Computed values

We ran G₀W₀@r2SCAN on HfLiS2 (space group P63/mmc, no. 194) and found that its inelastic mean free path of electrons at 5 eV by G0W0 is 0.6 nm, its lifetime of holes at 2 eV by G0W0 is 13.4 fs and its inelastic mean free path of holes at 2 eV by G0W0 is 3.8 nm.